Calculated properties

When Ca1 I6 Rb1 Sb1 (P312) is calculated with MACE-MPA-0 (machine-learned potential), the unit cell volume (9 atoms) is 459.8 Å³.
When CsAlO2 (Fd-3m) is calculated with HSE06+D3, the unit cell volume is 523.2 Å³ and the number of formula units Z is 8.
We ran r2SCAN meta-GGA on BaNi5Ge3 (Cmcm) and found that its unit cell volume is 558.7 Å³ and its number of formula units Z is 4.
We ran PET-MAD-S 1.6 (machine-learned potential) on C6 Mo3 Ta2 Zr1 (P2/m) and found that its unit cell volume (Z = 1) is 131.8 Å³.
We ran PET-OMat-S (machine-learned potential) on Zr4NbN5 (R-3m) and found that its unit cell volume (hexagonal axes, Z = 3) is 356.9 Å³ and its volume per atom is 11.90 Å³.
When Si4 Ti3 Zr1 (Pm) is calculated with r2SCAN meta-GGA, the unit cell volume is 124.3 Å³ and the number of atoms in the cell is 8.
We ran DFT (PBEsol) on Ge4 Si1 (C2/m) and found that its unit cell volume is 446.6 Å³ and its number of formula units Z is 4.
We ran rigid-ion Morse (force field) on MgCu2SiO4 (P-3m1) and found that its unit cell volume (Z = 1) is 87.87 Å³.
When Cu2 In2 Mg1 S5 (Cm) is calculated with r2SCAN meta-GGA, the unit cell volume is 429.6 Å³, the number of formula units Z is 2 and the volume per atom is 21.48 Å³.
We ran CHGNet 0.3.0 (machine-learned potential) on As1 Ga1 In1 Sb1 (R3m) (remark: doubtful: it relaxed to a cell whose proportions differ from the given one's by over 8%) and found that its unit cell volume (hexagonal axes) is 351.3 Å³, its number of formula units Z is 3 and its volume per atom is 29.27 Å³.
When B2 O6 Pt1 Si1 (R3̄) is calculated with CHGNet 0.3.0 (machine-learned potential), the unit cell volume (hexagonal axes) is 272.7 Å³, the number of formula units Z is 3 and the volume per atom is 9.089 Å³.
When Co1 Pt1 (Pm3̄m) is calculated with vdW-DF-C09, the unit cell volume is 26.51 Å³ and the number of formula units Z is 1.